- Ni2Ir2Cu (space group P-1), 193Ir Mössbauer spectrum: r²SCAN mean IS (vs. metallic Ir) 0.68 mm/s
- Ir5 Mo4 Nb1 (space group P4/mmm), Mössbauer hyperfine parameters of 193Ir: r²SCAN mean IS (vs. metallic Ir) 1.03 mm/s